DFT results

## melt-quenched amorphous Si2N2O, germanium substitutional on silicon
DFT-HSE06 results
remark: this method missed its lab check in oxides; a learned potential made the glass
standard deviation over sites of the vertical level above valence band (charge -1 to 0): 0.50 eV

## melt-quenched amorphous Al2SiO5, electrons trapped by the film itself
DFT-HSE06 results
remark: this method missed its lab check; a learned potential made the glass; HSE06 spreads holes too much in silica; only 2 of 6 sites gave a value
standard deviation over sites of the vertical level above valence band (charge -1 to -2): 0.04 eV

## melt-quenched amorphous SiN1.333, scandium substitutional on silicon
DFT-HSE06 results
remark: this method missed its lab check in oxides; a learned potential made the glass; only 3 of 6 sites gave a value
standard deviation over sites of the vertical level above valence band (charge 0 to -1): 0.62 eV

## melt-quenched amorphous Al2MgO4, boron interstitial
DFT-HSE06 results
remark: this method missed its lab check; a learned potential made the glass
standard deviation over sites of the vertical level above valence band (charge +2 to +3): 0.50 eV
standard deviation over sites of the vertical level above valence band (charge +1 to +2): 0.50 eV